DFT results

Al4GaP5 [Imm2, #44]
functional: DFT (r2SCAN)
cell volume V: 410.0 Å³
number of formula units Z: 2
volume per atom: 20.50 Å³

orthorhombic barium dibromide [Pnma, #62]
functional: rev-vdW-DF2
unit cell volume (12 atoms): 402.7 Å³

IGZO [R3m, #160]
functional: r²SCAN+rVV10
unit cell volume (hexagonal axes): 242.6 Å³
number of formula units Z: 3

Zr2Hf2C3Cl2 [P-3m1, #164]
functional: r²SCAN+D4
volume of the unit cell: 282.2 Å³
number of atoms in the cell: 18